Compound, Symmetry, lab value, Theory, Electron effective mass in the ab plane [m₀], Electron effective mass along the c axis [m₀]
TiS2, R-3m, "TiS2 (C6 (CdI2 type), P-3m1): electron mass = 1.5 m_e (9e+20 carriers per cm³, 298 K, n-type, slightly Ti-rich); TiS2 (C6, P-3m1): electron mass = 1.5 m_e (single crystal, 9e+20 carriers per cm³, 298 K, n-type, Ti-rich)", r²SCAN+rVV10, 0.52, 1.9